Sc2AlSi2 [Immm] by r²SCAN -> net magnetic moment μ 0.00 μB per atom
PuBa4S6 [R-3c] by r²SCAN+rVV10 -> centroid of the occupied S 3p PDOS (E_VBM = 0) -1.54 eV